Simulation summary

r2SCAN+rVV10 predicts that ReH7C2O5 (P-1) has a bandgap pressure coefficient αP of -21.3 meV/GPa, a calculated volume deformation potential of the band gap aV of 0.41 eV, a calculated direct-gap volume deformation potential aV of 0.00 eV and a B of 19.2 GPa.

r2SCAN+rVV10 gives MgSO3·6H2O (R3) a bandgap pressure coefficient αP of 168 meV/GPa, a calculated volume deformation potential of the band gap aV of -5.31 eV and a B of 31.5 GPa.